r2SCAN+rVV10 run on Mn2Ba3S6 [I4/mmm] finished: 298 K rms displacement ⟨u_c²⟩^(1/2) of barium atoms = 0.096 Å, rms thermal displacement of Ba atoms normal to the c axis at 298 K = 0.103 Å, 298 K rms displacement ⟨u_c²⟩^(1/2) of manganese atoms = 0.095 Å, rms thermal displacement of Mn atoms normal to the c axis at 298 K = 0.089 Å, 298 K rms displacement ⟨u_c²⟩^(1/2) of sulfur atoms = 0.109 Å, rms thermal displacement of S atoms normal to the c axis at 298 K = 0.105 Å
HSE06 + spin-orbit coupling run on MoMgCa2O6 [P21/c], CB electrons finished: thermoelectric power (TEP) at 900 K with doping of 1e+18 per cubic centimetre = -799 uV/K, thermoelectric power (TEP) at 900 K with doping of 1e+19 per cubic centimetre = -600 uV/K, thermoelectric power (TEP) at 900 K with doping of 1e+20 per cubic centimetre = -403 uV/K, thermoelectric power (TEP) at 900 K with doping of 1e+21 per cubic centimetre = -212 uV/K
BLYP run on RhRbS2 [R-3m] finished: mh* (harmonic average over directions) = 1.162 mₑ
r²SCAN run on Am2UN4 [Pbam] finished: ⟨V_Bader⟩(U) = 15.2 Å³, ⟨V_Bader⟩(Am) = 18.0 Å³, ⟨V_Bader⟩(N) = 13.2 Å³
r²SCAN run on Ga4Cu3RuLa2 [P-4m2] finished: absorption cross section per unit volume of a small sphere in water from 400 to 700 nm = 21 μm²/μm³, absorption cross section per unit volume of a small sphere in water from 700 to 1350 nm = 4.9 μm²/μm³
r2SCAN+rVV10 run on ScBiO4 [P-1] finished: shear modulus = 75 GPa, tensile modulus = 195 GPa
r2SCAN+rVV10 run on CsCl-type CaTe, (100)-oriented surface (remark: may be polar) finished: surface energy per unit area = 1.51 J m-2
r²SCAN run on CuCo6La12 [Im-3] finished: Co quadrupolar coupling constant CQ (absolute value) = 33.2 MHz, highest ν_NQR(Co) = 7.08 MHz, EFG Vzz (Cu) = -0.17 ×10²¹ V/m², electric field gradient asymmetry η at the copper nucleus = 0.56, Cu quadrupolar coupling constant CQ (absolute value) = 0.882 MHz, highest ν_NQR(Cu) = 0.463 MHz